{"formula": "tetragonal CaScCu2", "sg": "P4/mmm", "xc": "DFT (r2SCAN)", "unscreened plasma energy of free electrons [eV]": 5.06, "least unscreened plasma energy over polarisations [eV]": 4.38, "lowest plasmon [eV]": 11.75, "plasmonic quality −ε1/ε2 at 633 nm": 0.39, "sunlight absorbed by an opaque piece [%]": 39, "daylight through a 10 nm film [%]": 45}
{"formula": "PdBiSb", "sg": "F-43m", "xc": "r²SCAN+rVV10", "unscreened plasma energy of free electrons [eV]": 4.15, "lowest plasmon [eV]": 14.80, "plasmonic quality −ε1/ε2 at 633 nm": 0.26, "sunlight absorbed by an opaque piece [%]": 28, "daylight through a 10 nm film [%]": 17, "mean interband ε2 from 800 to 2500 nm": 85}
{"formula": "Sr2In3Sn3", "sg": "Pmmm", "xc": "DFT (r2SCAN)", "unscreened plasma energy of free electrons [eV]": 6.32, "least unscreened plasma energy over polarisations [eV]": 6.07, "lowest plasmon [eV]": 11.95, "plasmonic quality −ε1/ε2 at 633 nm": 1.2, "sunlight absorbed by an opaque piece [%]": 19, "daylight through a 10 nm film [%]": 23}
{"formula": "Sc4As3S", "sg": "Cmmm", "xc": "DFT (r2SCAN)", "unscreened plasma energy of free electrons [eV]": 3.90, "lowest plasmon [eV]": 17.91, "sunlight absorbed by an opaque piece [%]": 61, "daylight through a 10 nm film [%]": 39, "width of hyperbolic range [eV]": 0.00, "mean interband ε2 from 800 to 2500 nm": 3.8}